First-principles data

| crystal | symmetry | theory | unit-cell volume [Å³] | number of formula units Z |
|---|---|---|---|---|
| Y2PdSb2 | P63mc | r2SCAN | 255.8 | 2 |